CaMoRuP2 (I-4m2) by r2SCAN => electrons per atom (filled shells, Mo 4d) 5.8, band centre from the Fermi level (filled shells, Mo 4d) -2.58 eV, electrons per atom (filled shells, Ru 4d) 7.6, band centre from the Fermi level (filled shells, Ru 4d) -2.71 eV, electrons per atom (filled shells, P 3p) 3.6, band centre from the Fermi level (filled shells, P 3p) -4.71 eV
Zn2V3MnO8 (R-3m), -0.75% biaxial strain in the (0001) plane by MACE-MPA-0 (machine-learned potential) => volume 11.2 Å³/atom
Mg2SeI2 (P-3m1) by rev-vdW-DF2 => calculated smallest direct gap 2.793 eV
Rh3CuH (P-3m1) by r2SCAN => volume 11.2 Å³/atom
K3Y3NpS8 (R-3m) by r2SCAN+rVV10 => volume 27.2 Å³/atom
trigonal Nd2O2Se (0001) on rhombohedral Al2O3 (0001) by r2SCAN+rVV10 with HSE06 band edges (remark: 4f levels left out) => valence offset (film less substrate) 1.82 eV, conduction offset (film less substrate) -3.40 eV
Ba2UMnO6 (Fm-3m), neutral Mn vacancy, 40-atom cell by r2SCAN => calculated widest gap near the Fermi level 1.011 eV, calculated gap between filled and empty levels 0.000 eV
SrCo6Ga12 (R-3m) by r2SCAN => nearest neighbours (Co–Ga) 2.37 Å, nearest neighbours (Sr–Ga) 3.26 Å
Hf3RhPd2Al3 (P-62m), (10-10) surface, 6.2 Å film by PBEsol => work function 3.83 eV
Rb6MgO4 (P6_3mc) by HSE06 => calculated band gap 2.63 eV
P63/mmc MnSb(10-10) on P42/mmc PtS(101) by r2SCAN+rVV10 => shortest distance across 2.34 Å, interface dipole -0.559 eV
amorphous La50Nb19Si17Bi14 oxide by r2SCAN+rVV10 (remark: a learned potential made the glass; this method failed its lab check; its conductivities tend to be low) => Allen-Feldman thermal conductivity at 300 K 0.622 W/(m K), thermal diffusivity at 300 K 0.297 mm²/s
CaC2O4 (C2/m) by r2SCAN shifted to the HSE06 gap => onset of direct absorption at 1 per μm 5.51 eV, calculated onset above band gap 0.57 eV, onset of direct absorption at 10 per μm 6.34 eV, direct absorption at 589 nm 0.00 per μm, efficiency of an ideal solar cell 0.5 μm thick by direct absorption 0.0 %
ordered In0.5Ga0.5N (Pmc2_1), (010) surface plane, terminated by N over Ga, from the bulk band edges by r2SCAN => surface electron affinity 5.20 eV
tetragonal Bi2O2Se (103) on rhombohedral Bi2Te3 (0001), coincidence cell 2 by r2SCAN+rVV10 with HSE06 band edges => valence offset (film less substrate) -0.0644 eV, conduction offset (film less substrate) 0.622 eV
Zr2RuSi2 (P4/mbm) by r2SCAN (remark: metallic, and in good metals electrons carry most of the heat) => electronic thermal conductivity by Wiedemann Franz at 300 K 14 W/(m K), bulk over shear modulus 1.96, longitudinal sound speed 6.64 km/s, transverse sound speed 3.66 km/s, mean sound speed 4.08 km/s, Debye temperature 475 K, minimum lattice thermal conductivity 1.2 W/(m K)
ordered SrRu2SiAs0.5P0.5 (Amm2), -3% uniaxial strain along [010], other dimensions held by MACE-MPA-0 (machine-learned potential) => lowest optical phonon at the zone centre (negative if imaginary) 96.47 cm⁻¹
MgZr2O2N2 (F-43m) by r2SCAN => density 4.78 g/cm³, energy above competing phases 129 meV/atom, cohesive energy 6.49 eV/atom
SrAgGa3 (I-4m2) by r2SCAN => unscreened plasma energy of free electrons 5.51 eV, least unscreened plasma energy over polarisations 5.28 eV, lowest plasmon 12.95 eV, sunlight absorbed by an opaque piece 40 %, daylight through a 10 nm film 18 %, width of hyperbolic range 0.00 eV
K2Be2SnF8 (R-3m) by r2SCAN => distance to the next valence band 1.72 eV
Ta6MnAl6 (R-3m) by r2SCAN => elastic constant (C11) 338 GPa, elastic constant (C12) 88.9 GPa, elastic constant (C13) 90.2 GPa, elastic constant (C33) 340 GPa, elastic constant (C44) 102 GPa, elastic constant (C14) 0.5 GPa
Cs2LiRh3F12 (R-3m) by r2SCAN => nearest neighbours (Rh–F) 1.96 Å, nearest neighbours (Li–F) 2.02 Å, nearest neighbours (Cs–F) 3.05 Å
In4GaN5 (Pna21) by r2SCAN+rVV10 => bulk modulus 154 GPa
Cs3Mg2Br5Cl2 (I4/mmm) by r2SCAN+rVV10 => energy above hull 39 meV/atom, cohesive energy 3.35 eV/atom, density 3.90 g/cm³
Ni5GaP2 (Immm) by r2SCAN => width of hyperbolic range 0.00 eV, mean interband ε2 from 800 to 2500 nm 42
Ca3AlN3 (P4/mmm), +2% uniaxial strain along [001] by PET-OMAD-S (machine-learned potential) => lowest optical phonon at the zone centre (negative if imaginary) 151.9 cm⁻¹
LiAg2PuO4 (P2/m) by r2SCAN => distance to the next valence band of its spin 0.20 eV
ordered AgGa0.5Al0.5Se2 (I-42m) by PET-OMAD-S+D3(BJ) (machine-learned potential) => lowest optical phonon at the zone centre (negative if imaginary) 40.75 cm⁻¹
TaI2Cl3 (P-1), Mo on Ta's site by r2SCAN+rVV10 with HSE06 band edges => zero phonon line (hole capture at charge -1) 1.56 eV, relaxation energy (hole capture at charge -1) 0.26 eV, mean phonon energy (hole capture at charge -1) 28 meV, lower bound on the Huang Rhys factor (hole capture at charge -1) 9.1, classical barrier to nonradiative capture (hole capture at charge -1) 1.66 eV, emission peak if radiative (hole capture at charge -1) 1.30 eV
ordered CdTe0.5Se0.25S0.25 (I-42m) by r2SCAN and r2SCAN+rVV10 => largest Pockels coefficient 4.71 pm/V, largest n3r 85.2 pm/V, largest n3r over the permittivity along the field 8.28 pm/V
CsKSnF6 (P3m1) by PBEsol => density 4.254 g/cm³, mean distance to the nearest neighbour 2.194 Å, lattice constant a 6.126 Å, lattice constant c 4.861 Å, mean distance from K to its 12 nearest neighbours 3.092 Å, mean distance from Cs to its 12 nearest neighbours 3.081 Å
selenious anhydride (P4_2/mbc) by r2SCAN+rVV10 => highest mode slope -1.4 cm-1/GPa, highest mode Gruneisen parameter -0.04, least Gruneisen parameter of modes from 50 cm-1 -0.25, bulk modulus 29 GPa